r2SCAN run on Nb2FeB2 (space group Immm) finished: volume of the conventional unit cell (Z = 2) = 113.3 Å³
r2SCAN+D3(BJ)+SOC run on CBr3F (space group Pnma) finished: volume of the conventional unit cell (Z = 4) = 521.8 Å³
rVV10 run on rhombohedral GeP (space group R-3m, #166) finished: volume of the conventional unit cell (hexagonal axes) = 271.8 Å³, number of formula units Z = 6
PET-OMAD-S (machine-learned potential) run on rhombohedral Mg₄PdAu₂ (space group R-3m, #166) finished: volume of the conventional unit cell (hexagonal axes) = 385.8 Å³, number of formula units Z = 3
GAM run on trigonal Hg₃Zn₃SSe₅ (space group P3m1, #156) finished: volume of the conventional unit cell (12 atoms) = 336.3 Å³, volume per atom = 28.02 Å³
TM run on tetragonal ScNbGe (space group P4/nmm, #129) finished: volume of the conventional unit cell = 112.3 Å³, number of atoms in the cell = 6, volume per atom = 18.71 Å³
PBEsol run on monoclinic Mg₂PbZnTe₄ (space group Pm, #6) finished: volume of the conventional unit cell (Z = 1) = 262.6 Å³, volume per atom = 32.83 Å³
r2SCAN run on tetragonal PtCu₂Be₈Zn (space group P-4m2, #115) finished: volume of the conventional unit cell = 112.0 Å³, number of atoms in the cell = 12
r2SCAN run on orthorhombic W₃Mn₃B₄ (space group Amm2, #38) finished: volume of the conventional unit cell (Z = 2) = 205.2 Å³, volume per atom = 10.26 Å³
r2SCAN run on GdAgCuI5 (space group C2) finished: volume of the conventional unit cell = 1207 Å³, number of formula units Z = 4, volume per atom = 37.71 Å³
r2SCAN run on cubic Ca₆Mg₂N (space group Fm-3m, #225) finished: volume of the conventional unit cell (36 atoms) = 1101 Å³, volume per atom = 30.58 Å³
r2SCAN run on tetragonal Ti₂NiPdCu₂Al₂ (space group P-4m2, #115) finished: volume of the conventional unit cell = 108.5 Å³, number of formula units Z = 1